Formula; Symmetry; System; Method; Result; observed
ScLaS3; Pnma; -; DFT (r2SCAN); "hull distance 33 meV atom⁻¹; atomisation energy per atom 5.72 eV atom⁻¹; density 4.29 g cm⁻³"; -
Tl2Zn(SO4)2·6H2O; P2_1/c; -; DFT (r2SCAN); "electric field gradient V_zz at S -0.72 ×10²¹ V/m²; η of the EFG at S 0.69; magnitude of the S quadrupole coupling constant 1.21 MHz; highest nuclear quadrupole resonance frequency of sulfur 0.651 MHz"; -
Ga3Pt4IrLa2; P-4m2; -; DFT (r2SCAN); "CIELAB lightness L* 79; colour parameter a* 2; b* (CIELAB color) 8; chroma in the CIE L*a*b* colour space 9"; -
AlGa3La; I4mm; -; DFT (r2SCAN); "C11 78.5 GPa; C12 71.3 GPa; C13 58.1 GPa; C33 122 GPa; C44 53.0 GPa; C66 30.7 GPa"; -
yavapaiite-type BaGeP2O8(11-2) surface; C2/m; O-terminated, with O and 2 O beneath, from the bulk band edges; DFT (r2SCAN); surface EA 2.73 eV; -
AlSr3SbO7; I4mm; -; DFT (r2SCAN); bulk modulus B_0 121 GPa; -
DyAsTe; Pnma; -; the study of doping limits (r²SCAN+rVV10, against HSE06's band edges); "n-type Fermi-level limit below E_C -0.43 eV; E_pin(p-type) − E_VBM -0.63 eV"; -
Y2SrS4; Fd-3m; -; r²SCAN+rVV10; "hull distance 107 meV atom⁻¹; atomisation energy per atom 5.65 eV atom⁻¹; density 3.31 g cm⁻³"; Y2SrS4 (Th3P4 type, I-43d): density 4.2 g/cm³ (pycnometer)